First-principles data

compound  space group  system  method  remark  result  experiment
rocksalt burnt lime  #225  -  r2SCAN meta-GGA  -  volumetric mass density 3.38 g/cc; energy above the convex hull of competing phases -965 meV per atom; cohesive energy Ec 5.68 eV per atom  density 3.25 g/cm³ (298 K), cohesive energy 5.5045 eV per atom (cubic, 0 K)
olivine-type Mg2GeS4  -  H_{i}  r²SCAN with HSE06 band edges  -  no-phonon line energy for hole trapping by the defect in charge state -1 2.06 eV; crossing-point barrier for nonradiative multiphonon hole capture by the center in charge state -1 0.06 eV  -
SrMg2AuGa  #107  -  r2SCAN meta-GGA  -  wavelength of the reflectance dip 720 nm; reflectance R(λ_dip) 63 %  -
Pd2Ge  #62  -  r2SCAN meta-GGA  -  reflectance at 450 nm 51 %; reflectance at 550 nm 57 %; reflectance at 633 nm 55 %; reflectance at 650 nm 55 %  -
Al9Ga3N2  #164  -  r²SCAN+D3(BJ)  -  electronic density of states near the Fermi level (within about 0.4 eV) 0.313 states/eV per atom  -
SrCaAuAg  -  (110) film, ca. 8 Å thick, outermost silver exchanged for copper  DFT (PBEsol)  -  nearest-neighbor distance averaged over all atoms 3.064 Å; distance between the outermost atomic planes 5.449 Å; distance from a substituted site to the nearest host atom in the film 2.944 Å  -
La3Fe2In3  #12  -  r2SCAN meta-GGA  metallic, and in good metals electrons carry most of the heat  bulk-to-shear modulus ratio 2.18; longitudinal acoustic velocity 3.49 km/s; shear-wave speed cs 1.86 km/s; Debye sound velocity vD 2.08 km/s; TD 209 K; minimum phonon thermal conductivity 0.46 W/m-K  -
In3Ag2Co2Sb3  #156  -  PET-OMat-S (machine-learned potential)  -  volume per atom 22.0 A^3/atom  -
EuIn4  #12  -  r2SCAN meta-GGA  -  average Bader charge of Eu 1.25 e; average Bader charge of In -0.31 e  -
NaLuZnWO6  #4  -  r²SCANh  -  calculated bandgap energy 4.58 eV  -
La2BiAsO6  #36  -  r²SCAN + spin-orbit coupling  -  VB spin splitting 9 meV; linear spin-splitting coefficient for holes 0.08 eV Å; SOC-induced conduction-band spin splitting 0.00 meV; spin-splitting coefficient α for conduction electrons 0.09 eV Å  -
SrMg2MoN4  #31  -  r2SCAN meta-GGA  -  max. thickness-shear k² 9.4 %; largest thin-film piezoelectric coefficient e31,f 0.92 C/m²; maximum energy harvesting figure of merit 8.6 GPa  -
Y3CuTe2  #12  -  r²SCAN+rVV10  -  density of electronic states at εF 0.78 per eV per atom  -
B3N2P  #44  biaxial ε∥ = +2.4%, (100) plane  SOGGA11  -  lowest q = 0 optical phonon frequency ν_opt (minus sign if imaginary) 352.9 1/cm  -
La3Pt8Ge  #160  -  r2SCAN meta-GGA  -  principal component of the electric field gradient at the germanium site -5.79 ×10²¹ V/m²; EFG asymmetry parameter η at the Ge site 0.00; Ge quadrupolar coupling constant CQ (absolute value) 27.5 MHz; highest nuclear quadrupole resonance frequency of germanium 4.58 MHz  -
IGZO (ZnInGaO4)  #160  Na_{In}  HSE06 hybrid DFT  further charges may be stable  zero-phonon line for electron capture in charge state -1 2.12 eV; reorganisation energy λ for electron capture by a centre of charge -1 1.08 eV; avg. phonon energy (e⁻ capture at q = -1) 44 meV; lower-bound Huang-Rhys factor for capture of an electron by the defect with charge -1 24.3; classical electron capture barrier for charge state -1 0.25 eV; photoluminescence peak energy for radiative recombination of a conduction-band electron with the defect in charge state -1 1.04 eV  -
Ti3TaTe8  #166  -  r²SCAN+rVV10  -  calculated bandgap energy 0.00 eV  -
FeTeS  #31  -  r2SCAN meta-GGA  -  effective mass of electrons along the crystallographic b axis 0.92 m0; electron effective mass along c 1.1 m0; me* along a 1.6 m0  -
C14H10N6O4Zn  #9  -  r²SCAN+rVV10  -  occupation n_3d per Zn atom 10; occupied Zn 3d band center relative to the valence band maximum -3.97 eV; occupation n_2p per C atom 2.7; occupied C 2p band center relative to the valence band maximum -4.63 eV; occupation n_2p per O atom 4.7; occupied O 2p band center relative to the valence band maximum -3.47 eV  -
AlPO4(0001)/rhombohedral Al2O3(0001) stack  -  -  r²SCAN+rVV10  -  interfacial work of separation 3.05 J m-2; shortest film–substrate distance 1.72 Å; interface dipole 2.19 eV  -
K3Ga2Sb2  #71  -  r²SCAN+rVV10  -  ε1 at 633 nm 9.6; imaginary dielectric function ε2(633 nm) 5.0  -
C5H11IN2OS  #2  -  r²SCAN+rVV10  -  dNN(H–I) 2.56 Å  -
RaPt2O6  P-31m  -  r2SCAN meta-GGA  -  Fermi-level DOS projected onto Ra 6d orbitals (per eV per Ra atom) 0.010; Fermi-level DOS projected onto Pt 5d orbitals (per eV per Pt atom) 0.14; Fermi-level DOS projected onto O 2p orbitals (per eV per O atom) 0.079  -
MnFe2Sb2(PO4)6  #148  -  r²SCAN+U  -  constant-volume specific heat (Cv, 298 K) 0.577 kJ/(kg K)  -